First-principles data

With DFT-r2SCAN, we obtain for Co5Al3 (Im-3m) a cell volume V (16 atoms) of 182.7 Å³ and a volume per atom of 11.42 Å³.